Computed values

With DFT (r2SCAN), we obtain for Ni2Sc6Sb (Immm) a plasma frequency of 1.40 eV, a rms Fermi velocity of 1.46 ×10⁵ m/s, a resistivity times mean free path of 40.7 ×10⁻¹⁶ Ω m², a lowest plasma frequency of 1.26 eV, a highest plasma frequency of 1.52 eV and a resistivity times mean free path along best axis of 36.8 ×10⁻¹⁶ Ω m².
With r²SCAN+rVV10, we obtain for Sn2AgSbSe4 (P2/m) a plasma frequency of 1.91 eV, a rms Fermi velocity of 5.29 ×10⁵ m/s, a resistivity times mean free path of 79.2 ×10⁻¹⁶ Ω m², a lowest plasma frequency of 1.45 eV, a highest plasma frequency of 2.39 eV and a resistivity times mean free path along best axis of 58.8 ×10⁻¹⁶ Ω m².
Calculations on AlNb4GeC2 (P-6m2) with DFT (r2SCAN) yield a plasma frequency of 4.12 eV, a rms Fermi velocity of 5.65 ×10⁵ m/s, a resistivity times mean free path of 17.5 ×10⁻¹⁶ Ω m², a lowest plasma frequency of 1.87 eV, a highest plasma frequency of 4.86 eV and a resistivity times mean free path along best axis of 12.7 ×10⁻¹⁶ Ω m².
Calculations on SnZn3Mg4 (P4/mmm) with DFT (r2SCAN) yield a plasma frequency of 8.39 eV, a rms Fermi velocity of 12.4 ×10⁵ m/s, a resistivity times mean free path of 9.13 ×10⁻¹⁶ Ω m², a lowest plasma frequency of 8.03 eV, a highest plasma frequency of 9.05 eV and a resistivity times mean free path along best axis of 7.81 ×10⁻¹⁶ Ω m².